Crystal & Symmetry & Case & Theory & Result & measured \\
\hline
orthorhombic La$_3$Mg$_2$Co & #65 & - & r2SCAN meta-GGA & E$_{hull}$ 95 meV/atom; cohesive energy E$_c$ 3.34 eV/atom; electronic density of states at the Fermi level N(E$_F$) 0.92 per eV per atom; γ$_{band}$ 12.96 mJ/(mol K²); calculated density 5.00 g/cc & - \\
hexagonal Al$_3$BC$_3$ & #185 & - & r2SCAN meta-GGA & heat capacity C$_v$ at 50 K 4.9 J/(mol K); heat capacity C$_v$ at 100 K 25.2 J/(mol K); heat capacity C$_v$ at 200 K 72.8 J/(mol K); heat capacity C$_v$ at 298 K 105.7 J/(mol K); heat capacity C$_v$ at 600 K 148.4 J/(mol K); heat capacity C$_v$ at 1000 K 163.8 J/(mol K) & - \\
MnP-type PdSi & Pnma & - & PET-MAD, by thermodynamic integration & uMLIP-predicted melting point 1085 K; heat of fusion by a universal potential 42.0 kJ/mol; ΔV$_{fus}$/V from a universal MLIP 4.8 % & melting point = 901 °C (incongruent (peritectic)) \\
Y4Au3Ga & Pmm2 & - & r2SCAN meta-GGA & E$_{hull}$ 26 meV/atom; cohesive energy E$_c$ 4.58 eV/atom; electronic density of states at the Fermi level N(E$_F$) 0.69 per eV per atom; γ$_{band}$ 12.96 mJ/(mol K²); calculated density 8.86 g/cc; E$_{form}$ (SOC) -0.917 eV/atom & - \\
Hf2MoCo3 & P63/mmc & - & r2SCAN meta-GGA & E$_{hull}$ 95 meV/atom; cohesive energy E$_c$ 5.61 eV/atom; electronic density of states at the Fermi level N(E$_F$) 0.58 per eV per atom; γ$_{band}$ 8.16 mJ/(mol K²); calculated density 11.82 g/cc; E$_{form}$ (SOC) -0.196 eV/atom & - \\
rhombohedral Li$_4$AgNp$_3$Se$_8$ & #166 & - & r2SCAN meta-GGA & E$_{hull}$ 24 meV/atom; cohesive energy E$_c$ 4.12 eV/atom; electronic density of states at the Fermi level N(E$_F$) 0.23 per eV per atom; γ$_{band}$ 8.6 mJ/(mol K²); calculated density 6.56 g/cc; E$_{form}$ (SOC) -1.441 eV/atom & - \\
monoclinic YMg$_{14}$Ti & #6 & - & r2SCAN meta-GGA & E$_{hull}$ 53 meV/atom; cohesive energy E$_c$ 2.02 eV/atom; electronic density of states at the Fermi level N(E$_F$) 0.38 per eV per atom; γ$_{band}$ 14.4 mJ/(mol K²); calculated density 2.16 g/cc & - \\
stoichiometric Cu$_5$Sn$_4$ & - & - & r2SCAN meta-GGA & ΔV/V on formation from the elements -6.04 %; heat of formation (ΔH$_{form}$) -25.38 kJ/mol; reaction energy for formation from competing phases 14.4 kJ/mol & - \\
tetragonal MgAl$_2$ & #141 & - & r2SCAN meta-GGA & E$_{hull}$ 35 meV/atom; cohesive energy E$_c$ 2.94 eV/atom; electronic density of states at the Fermi level N(E$_F$) 0.39 per eV per atom; γ$_{band}$ 2.76 mJ/(mol K²); calculated density 2.43 g/cc & - \\
C15 CaNi2 & Fd-3m & - & r²SCAN, quasi-harmonic to first order, at constant pressure, with the electrons' part, if any & r2SCAN isobaric heat capacity at room temperature 73.8 J/(mol K) & - \\
orthorhombic Ru$_3$Ni & #65 & using the Fe$_3$Ni cell parameters & PBEsol+DMFT & Sommerfeld constant 18.868 mJ/(mol K²) & - \\
monoclinic SnSi$_2$ & #12 & - & PET-OMAD-S (machine-learned potential) & lowest optical-branch frequency at the BZ center (negative for an imaginary mode) 63.13 1/cm; mean coefficient of linear thermal expansion at room temperature 2.578 ppm/K; Grüneisen constant γ at room temperature 0.344; isobaric heat capacity at room temperature 65.28 J/(mol K); S_298.15 86.79 J/(mol K) & - \\
VIr2Al8 & Immm & (001) surface, 5.5 Å film & PBEsol+DMFT & Sommerfeld constant 22.46 mJ/(mol K²) & - \\
rhombohedral Zr$_2$Ni$_3$Si & #166 & - & r2SCAN meta-GGA & E$_{hull}$ 78 meV/atom; cohesive energy E$_c$ 5.61 eV/atom; electronic density of states at the Fermi level N(E$_F$) 0.86 per eV per atom; γ$_{band}$ 12.12 mJ/(mol K²); calculated density 7.69 g/cc & - \\
tetragonal Pd$_5$GaSb & #123 & - & r2SCAN meta-GGA & E$_{hull}$ 28 meV/atom; cohesive energy E$_c$ 4.19 eV/atom; electronic density of states at the Fermi level N(E$_F$) 0.15 per eV per atom; γ$_{band}$ 2.45 mJ/(mol K²); calculated density 10.39 g/cc; E$_{form}$ (SOC) -0.486 eV/atom & - \\
Zr3Rh7Si4 & C2/m & - & r2SCAN meta-GGA & E$_{hull}$ 0.0 meV/atom; cohesive energy E$_c$ 6.33 eV/atom; electronic density of states at the Fermi level N(E$_F$) 0.47 per eV per atom; γ$_{band}$ 15.5 mJ/(mol K²); calculated density 8.68 g/cc & - \\